Simulation summary

cubic Ir(110)/orthorhombic InS(100) stack
functional: r²SCAN+rVV10
remark: this method failed a lab check: work of separation
work of separation: 2.55 J/m²